crystal; symmetry; case; functional; remark; result
monoclinic lutetium orthoniobate; P2/c; Lu antisite on the Nb site; r2SCAN with HSE06 band edges; -; emission FWHM at 300 K for electron capture in charge state -1 0.59 eV
rhombohedral bismuth(III) iodide; -; Bi self-interstitial; r2SCAN+rVV10 with HSE06 band edges; further charges may be stable; emission FWHM at 300 K for electron capture in charge state 0 0.31 eV